- Be3ZnS3Se (space group R3m): r2SCAN cell volume V (hexagonal axes, Z = 3) 393.8 Å³
- K2PbI4 (space group C2/m, No. 12): HSE06 cell volume (14 atoms) 634.1 Å³